Simulation summary

When Sc3In2Se6 [C2/m] is calculated with r2SCAN+rVV10, the modulus of rigidity is 29.4 GPa, the elastic modulus (E) is 72.5 GPa, the Poisson's ratio is 0.23, the density is 5.02 g/cc, the bulk modulus is 45.0 GPa and the elastic anisotropy (universal index) is 0.43.

We ran r2SCAN on Al4GaRhY [P4/mmm] and found that its modulus of rigidity is 69.5 GPa, its elastic modulus (E) is 169 GPa, its Poisson's ratio is 0.22, its density is 4.90 g/cc, its bulk modulus is 101 GPa and its elastic anisotropy (universal index) is 0.12.